Calculated properties

We ran DFT (PBEsol) on Au$_2$Cu$_2$InSn (I4mm, tetragonal) and found that its conventional cell volume (Z = 2) is 210.3 Å³.
We ran AM05 on Co$_2$RuAl$_3$ (P-3m1, trigonal) and found that its conventional cell volume (6 atoms) is 71.36 Å³.
When Sn$_3$Ag$_4$In$_5$ (Cm, monoclinic) is calculated with DFT (PBEsol), the conventional cell volume is 530.7 Å³ and the number of formula units Z is 2.
When layered perovskite K$_2$MgF$_4$ is calculated with DFT (r2SCAN), the conventional cell volume (14 atoms) is 203.2 Å³.
When SnTe (Pm-3m, cubic) is calculated with WC, the conventional cell volume is 55.45 Å³ and the number of formula units Z is 1.
When La$_2$W$_3$O$_{12}$ (C2/c, monoclinic) is calculated with r2SCAN+U, the conventional cell volume is 1036 Å³ and the number of formula units Z is 4.
When Rb$_3$Mn$_2$Pd$_2$F$_{12}$ (Pmm2, orthorhombic) is calculated with r2SCAN+U, the conventional cell volume (Z = 1) is 296.4 Å³.
When Sn$_2$VO$_5$ (P2$_1$/c, monoclinic) is calculated with r2SCAN+U+rVV10, the conventional cell volume (64 atoms) is 785.9 Å³.
When BaMgF$_4$ (Cmc2$_1$, orthorhombic) is calculated with DFT (r2SCAN), the conventional cell volume is 347.5 Å³ and the number of formula units Z is 4.
We ran r2SCAN+rVV10 on Cs$_2$TcBr$_5$F (I4mm, tetragonal) and found that its conventional cell volume (18 atoms) is 583.2 Å³ and its volume per atom is 32.40 Å³.
When Sc$_5$NbRu$_6$ (Immm, orthorhombic) is calculated with DFT (r2SCAN), the conventional cell volume is 387.8 Å³ and the number of formula units Z is 2.
When Na$_5$Sb$_2$H (R3m, rhombohedral) is calculated with DFT (r2SCAN), the conventional cell volume (hexagonal axes, 24 atoms) is 635.0 Å³.
When Y5Co4Cu (P4/mmm) is calculated with hybrid DFT (HSE06), the conventional cell volume is 208.1 Å³, the number of formula units Z is 1 and the volume per atom is 20.81 Å³.
We ran DFT (PBEsol) on Nb$_2$Mn$_2$Ru$_2$AlGa (P-4m2, tetragonal) and found that its conventional cell volume is 110.0 Å³ and its number of formula units Z is 1.
When BSF (Amm2, orthorhombic) is calculated with r2SCAN+D3(BJ) (remark: doubtful: two programs disagree under rev-vdW-DF2), the conventional cell volume (6 atoms) is 101.4 Å³.
When Y3ZrO (Pm-3m) is calculated with DFT-LDA, the conventional cell volume is 105.5 Å³, the number of atoms in the cell is 5 and the volume per atom is 21.10 Å³.